| Compound | Space group | Method | Unit cell volume (4 atoms) [Å³] |
|---|---|---|---|
| Pt$_{3}$Nb | Pm$\bar{3}$m | TM | 61.91 |